First-principles data

La6Rh3Cu (space group P21/m) / DFT-r2SCAN / hull distance 43 meV/atom / cohesion energy 4.91 eV atom⁻¹ / total DOS at the Fermi energy 0.61 per eV per atom / γ_bare 14.5 mJ/(mol K²) / crystal density 6.82 g/cm3
Be2GeO4 (space group Pc) / r²SCAN, quasi-harmonic to first order, at constant pressure, with the electrons' part, if any / r2SCAN-calculated heat capacity Cp at 300 K 103.6 J/(mol K)